First-principles data

| Crystal | Symmetry | Functional | 58.4 nm reflectivity calculated with time-dependent DFT [%] | 30.4 nm reflectivity calculated with time-dependent DFT [%] | Inverse absorption coefficient α⁻¹ at 58.4 nm from time-dependent density functional theory [nm] | Inverse absorption coefficient α⁻¹ at 30.4 nm from time-dependent density functional theory [nm] |
|---|---|---|---|---|---|---|
| Zn<sub>5</sub>Se<sub>4</sub>S | I-4 | r²SCAN | 4.8 | 0.18 | 19.2 | 54.3 |
| alpha-quartz SiO2 | P3221 | r²SCAN | 10.7 | 0.62 | 7.7 | 23.9 |
| Ni<sub>3</sub>Y<sub>2</sub>Si<sub>5</sub> | Ibam | r²SCAN | 6.1 | 1.32 | 25.0 | 21.2 |
| MgCo2O4 | Fd-3m | LDA | 11.9 | 1.42 | 7.0 | 13.2 |